Within PBEsol, CoRuBi2O6 (space group C2/m, #12) is found to have a volume of the unit cell (Z = 2) of 233.7 Å³.
Pb4MgS3Se2 (space group I4mm) was studied in PBEsol, where its volume of the unit cell (Z = 2) equals 508.8 Å³ and its volume per atom equals 25.44 Å³.
NiCu2I4 (space group I-42m, #121) was studied in MACE-MPA-0 (machine-learned potential), where its volume of the unit cell (Z = 2) equals 441.0 Å³ and its volume per atom equals 31.50 Å³.
Ce2RbBr7 (space group Cmmm, #65) was studied in r2SCAN+U, where its volume of the unit cell equals 798.2 Å³, its number of formula units Z equals 2 and its volume per atom equals 39.91 Å³.
Zn2Rh2Ba (space group I4/mmm, #139) was studied in r2SCAN, where its volume of the unit cell equals 198.9 Å³ and its number of formula units Z equals 2.
ZrCu2Sb2 (space group P-3m1, #164) was studied in PET-OMAD-S (machine-learned potential), where its volume of the unit cell equals 101.0 Å³ and its number of formula units Z equals 1.
Within r2SCAN+rVV10, SnSe (space group R-3m, #166) is found to have a volume of the unit cell (hexagonal axes) of 343.9 Å³, a number of formula units Z of 6 and a volume per atom of 28.66 Å³.
YIn2 (space group P4/nmm) was studied in SevenNet-0 (machine-learned potential), where its volume of the unit cell equals 163.0 Å³, its number of atoms in the cell equals 6 and its volume per atom equals 27.17 Å³.
PtFe (space group Imma, #74) was studied in r2SCAN, where its volume of the unit cell (Z = 8) equals 222.9 Å³.
ordered In0.2Sc0.8N (space group I4/m, #87) was studied in PBEsol, where its volume of the unit cell (20 atoms) equals 228.6 Å³.
Ga2Co3Mn (space group Cmmm, #65) was studied in r2SCAN, where its volume of the unit cell (12 atoms) equals 141.2 Å³.
Within r2SCAN, IrCo (space group C2/m, #12) is found to have a volume of the unit cell (8 atoms) of 101.2 Å³.